At the optB88-vdW+U+SOC level, zircon-type GdVO$_{4}$ shows a net magnetization of 1.16 Bohr magnetons per atom.
At the r²SCAN+rVV10 level, SrSnSb$_{2}$ (space group P2$_{1}$2$_{1}$2$_{1}$) shows a net magnetization of 0.00 Bohr magnetons per atom.
According to r2SCAN, Sc2TiCo2 (space group Immm) has a net magnetization of 0.00 Bohr magnetons per atom.
According to HSE12, VNb$_{2}$Cr$_{2}$N$_{5}$ (space group Imm2) has a net magnetization of 0.56 Bohr magnetons per atom.
According to PBEsol, Pb4MnSe2Te3 (space group I4mm) (remark: not the ground state) has a net magnetization of 0.50 Bohr magnetons per atom.
According to r2SCAN, In$_{3}$N (space group P3m1) has a net magnetization of 0.00 Bohr magnetons per atom.
According to PBEsol, MgMn$_{2}$NbO$_{6}$ (space group P1) has a net magnetization of 0.10 Bohr magnetons per atom.
At the r²SCAN+U level, LiCaUF8 (space group I-4, tetragonal) shows a net magnetization of 0.09 Bohr magnetons per atom.
According to r2SCAN, K$_{24}$Ag$_{7}$SbF$_{48}$ (space group P$\bar{1}$) (remark: the magnetic order is undecided) has a net magnetization of 0.12 Bohr magnetons per atom.
At the HSEsol level, Li2Mg4BeSe6 (space group I-4) shows a net magnetization of 0.00 Bohr magnetons per atom.
At the r2SCAN level, La6FeGe2S14 (space group P3) shows a net magnetization of 0.17 Bohr magnetons per atom.
According to r²SCAN+rVV10, SrCaSn$_{2}$N$_{4}$ (space group R$\bar{3}$m) has a net magnetization of 0.00 Bohr magnetons per atom.